{"formula": "trigonal cobalt monoselenide", "sg": "#164", "case": "P-on-Se substitution (P(Se)), 1/18 substitution", "xc": "r²SCAN+rVV10", "density of states N(E) averaged over approximately E_F ± 0.4 eV [states/eV per atom]": 0.918}
{"formula": "rhombohedral MgZn3S2Se2", "sg": "#160", "xc": "GGA-PBEsol", "V/N [Å³/atom]": 22}
{"formula": "Mo2AlC MAX phase", "xc": "r²SCAN", "shear elastic modulus [GPa]": 129, "elastic modulus [GPa]": 322}
{"formula": "tetragonal BaSr2GaO4F", "sg": "#140", "case": "vacant Ga site (Vac(Ga))", "xc": "r²SCAN with HSE06 band edges", "charge-state transition level (0/-1) referenced to the VBM [eV]": 1.84, "charge-state transition level (0/-1) under the CBM [eV]": 3.89, "charge-state transition level (-2/-3) referenced to the VBM [eV]": 2.67, "charge-state transition level (-2/-3) under the CBM [eV]": 3.07}
{"formula": "orthorhombic Sm2Ir2Cd", "sg": "#71", "case": "(011) facet", "xc": "r²SCAN", "surface energy [J/m^2]": 1.3}
{"formula": "tetragonal Ta4Ir5Sb5", "sg": "#82", "xc": "r²SCAN", "hydrostatic pressure coefficient of the energy gap [meV/GPa]": 1.7, "theoretical hydrostatic deformation potential of the gap (dE_g/dlnV) [eV]": -0.30, "theoretical V(∂E_g^dir/∂V) [eV]": -0.01, "inverse volume compressibility [GPa]": 174}
{"formula": "Hf3Pt2SSe9", "sg": "P3m1", "case": "-1% uniaxial strain along [1-100]", "xc": "r²SCAN+rVV10", "minimum optical phonon frequency ω_min at the Γ point (imaginary modes negative) [cm⁻¹]": 12.46}
{"formula": "monoclinic YAg3Sc2S6", "sg": "#12", "xc": "r²SCAN", "average Bader charge of Ag [e]": 0.45, "average Bader charge of Y [e]": 2.01, "average Bader charge of Sc [e]": 1.89, "average Bader charge of S [e]": -1.19}
{"formula": "α-lanthanum(III) sulfide", "case": "native La interstitial (La(i)), in the growth limit that most favours this defect", "xc": "r²SCAN+rVV10 with HSE06 band edges", "remark": "further charges may be stable", "charge-state +3 formation energy (E_F at the VB maximum) [eV]": -1.60, "charge-state +2 formation energy (E_F at the VB maximum) [eV]": -0.04, "charge-state +1 formation energy (E_F at the VB maximum) [eV]": 1.61, "charge-state 0 formation energy (E_F at the VB maximum) [eV]": 3.32}
{"formula": "tetragonal CoPt2", "sg": "#141", "case": "(110) facet, 8.0 Å thick", "xc": "GGA-PBEsol", "density of states N(E) averaged over approximately E_F ± 0.2 eV [states/eV per atom]": 1.296, "spin polarisation in the vicinity of the Fermi level [%]": -48.03, "highest spin moment of any atom [Bohr magnetons]": 2.122}
{"formula": "tetragonal AgCuHgSiS4", "sg": "#82", "case": "La-on-Hg substitution (La(Hg)), in the growth limit that most favours this defect", "xc": "r²SCAN with HSE06 band edges", "midgap formation energy [eV]": 1.07}
{"formula": "tetragonal NbVPd2", "sg": "#123", "xc": "HSE", "V/N [Å³/atom]": 15}
{"formula": "CaNi2Fe(PO4)3", "sg": "Imma", "xc": "r²SCAN+U", "shear elastic modulus [GPa]": 65.5, "elastic modulus [GPa]": 167, "Poisson's ratio σ": 0.27, "calculated density [g/cc]": 3.79, "inverse volume compressibility [GPa]": 121, "elastic anisotropy index Aᵁ": 0.16}
{"formula": "monoclinic FePdSnGeS4", "sg": "#4", "xc": "r²SCAN+rVV10", "calculated density [g/cc]": 5.68, "formation energy ΔE_cp relative to the most competing phases [meV per atom]": 58, "cohesion energy [eV atom⁻¹]": 4.13}
{"formula": "rhombohedral Cm6ReO12", "sg": "#148", "xc": "r²SCAN", "VB1–VB2 splitting in the spin channel of the VBM [eV]": 0.37}
{"formula": "tetragonal Ca3Ni2In5", "sg": "#127", "xc": "r²SCAN", "average volume of calcium atoms by Bader partitioning [Å^3]": 14.7, "average volume of nickel atoms by Bader partitioning [Å^3]": 18.6, "average volume of indium atoms by Bader partitioning [Å^3]": 28.9}
{"formula": "triclinic MgCo3O(PO4)3", "sg": "#2", "xc": "r²SCAN+U", "average volume of magnesium atoms by Bader partitioning [Å^3]": 5.5, "average volume of cobalt atoms by Bader partitioning [Å^3]": 8.1, "average volume of phosphorus atoms by Bader partitioning [Å^3]": 2.8, "average volume of oxygen atoms by Bader partitioning [Å^3]": 14.2}
{"formula": "hexagonal Ru5Si3", "sg": "#193", "xc": "r²SCAN", "Si-site V_zz [×10²¹ V/m²]": 4.69, "quadrupole asymmetry parameter for silicon": 0.06}
{"formula": "Ti2FeB2", "sg": "Cmmm", "xc": "r²SCAN", "density of states at the Fermi energy [per eV per atom]": 0.43}
{"formula": "tetragonal La4YIn5", "sg": "#123", "xc": "r²SCAN", "ρλ along the worst axis [×10⁻¹⁶ Ω m²]": 57.6}
{"formula": "monoclinic Li2ZnGeS4", "sg": "#7", "xc": "r²SCAN", "single-crystal elastic constant C11 [GPa]": 87.4, "single-crystal elastic constant C12 [GPa]": 25.0, "single-crystal elastic constant C13 [GPa]": 27.0, "single-crystal elastic constant C22 [GPa]": 78.9, "single-crystal elastic constant C23 [GPa]": 36.2, "single-crystal elastic constant C33 [GPa]": 66.0}
{"formula": "tetragonal IrPd2Zn5", "sg": "#139", "xc": "r²SCAN", "average volume of iridium atoms by Bader partitioning [Å^3]": 20.4, "average volume of palladium atoms by Bader partitioning [Å^3]": 16.2, "average volume of zinc atoms by Bader partitioning [Å^3]": 11.6}
{"formula": "orthorhombic Sr6Au5Sn", "sg": "#71", "xc": "r²SCAN", "absorption cross section per particle volume (C_abs/V) for a small sphere immersed in water, 400 to 700 nm [μm²/μm³]": 37, "absorption cross section per particle volume (C_abs/V) for a small sphere immersed in water, 700 to 1350 nm [μm²/μm³]": 6.1}
{"formula": "full-Heusler ScAu2Al", "xc": "r²SCAN", "one-dimensional r.m.s. amplitude of vibration of scandium atoms at 298 K [Å]": 0.123, "one-dimensional r.m.s. amplitude of vibration of gold atoms at 298 K [Å]": 0.155, "one-dimensional r.m.s. amplitude of vibration of aluminum atoms at 298 K [Å]": 0.105}
{"formula": "orthorhombic Ta4Ga2N", "sg": "#55", "xc": "r²SCAN", "B_0 [GPa]": 212}
{"formula": "orthorhombic Mg2AlTaN4", "sg": "#31", "xc": "r²SCAN", "highest electromechanical coupling k² in the thickness-shear mode [%]": 15.3, "largest thin-film piezoelectric coefficient e_31,f [C/m2]": 1.48, "maximum thin-film energy harvesting figure of merit [GPa]": 20.1}
{"formula": "monoclinic Rb2Cu2PaSe4", "sg": "#12", "xc": "r²SCAN+rVV10", "magnitude of the spin contribution to the protactinium magnetic moment in the presence of SOC [Bohr magnetons]": 0.89}
{"formula": "NbIr2", "sg": "I4/mmm", "xc": "vdW-DF3-opt1", "minimum optical phonon frequency ω_min at the Γ point (imaginary modes negative) [cm⁻¹]": 75.65}
{"formula": "monoclinic (C2H6OS)(CHBr3)", "sg": "#9", "xc": "HSE", "theoretical minimum direct energy gap [eV]": 4.57, "theoretical E_gap with SO coupling [eV]": 4.47}
{"formula": "triclinic HfTi7O16", "sg": "#1", "case": "[001] axis strained uniaxially by +2%", "xc": "GGA-PBEsol", "reciprocal of the direction-averaged inverse hole effective mass [m_0]": 1.498, "total energy per atom referenced to zero strain [meV per atom]": 2.168, "uniaxial stress (+ tensile, − compressive) [GPa]": 3.407}
{"formula": "tetragonal CaAu2F8", "sg": "#124", "case": "evaluated at temperature T = 300 K", "xc": "r²SCAN", "third-order anharmonic force in classically sampled thermal configurations as a percent of the harmonic force": 17, "percentage of the inverse lifetime of heat-carrying phonons due to four-phonon collisions": 18, "percentage of κ_lat carried by phonon coherences": 24}
{"formula": "Hg3BeTe4", "sg": "P-43m", "case": "electrons", "xc": "r²SCAN + SOC", "remark": "The undoped crystal's own electrons and holes change the coefficient by 10 μV/K or more up to 10¹⁸ per cm³ at 600 K and up to 10¹⁸ at 900 K, and the second set's often at heavier doping and lower temperature too. Those values hang on the gap, and on giving electrons and holes the same relaxation time. r2SCAN usually makes a gap too narrow. HSE06 gives these bands a gap of 0.63 eV", "thermopower at 900 K for a doping level of 1e+18 cm⁻³ [μV/K]": -151, "thermopower at 900 K for a doping level of 1e+19 cm⁻³ [μV/K]": -137}